Computed values

Compound, Space group, System, Theory, Result
infinite-layer CuSrO2, P4/mmm, "substitutional Gd on the Sr site, 1 in 8", hybrid DFT (HSE06), DOS near E_F (about ±0.4 eV) 0.078 states/eV per atom; spin polarization near the Fermi level -95.83 %; total spin magnetic moment of the cell 14 Bohr magnetons; largest atomic spin magnetic moment 6.954 Bohr magnetons
Ag2GeTe3, Cmc2_1, -, r2SCAN+rVV10, net magnetization 0.00 μB per atom
Nb2Ta, I4/mmm, -, DFT (r2SCAN), color coordinate L* 75; redness (a*) 2; CIE 1976 b* coordinate -4; C* 4
Al3Ir4Ta, P4/mmm, -, DFT (r2SCAN), average net Bader charge per Ta atom 1.38 e; average net Bader charge per Ir atom -2.06 e; average net Bader charge per Al atom 2.29 e